Calculated properties

- NpPb2RbI8 (space group No. 10): r2SCAN+U zz component of the Rb electric-field-gradient tensor in its principal axis system -0.89 ×10²¹ V/m², rubidium electric field gradient (EFG) asymmetry parameter 0.53, abs(C_Q) for Rb 2.87 MHz, Rb NQR frequency ν_NQR (highest line) 1.50 MHz, zz component of the Pb electric-field-gradient tensor in its principal axis system -6.51 ×10²¹ V/m², lead electric field gradient (EFG) asymmetry parameter 0.48
- CrPd9Zn2 (space group P4/mmm): DFT (r2SCAN) zz component of the Zn electric-field-gradient tensor in its principal axis system 0.04 ×10²¹ V/m²